Calculated properties

vdW-DF3-opt2 predicts that NbWS4 (P-6m2) has a magnetic moment of 0.0 μB/atom.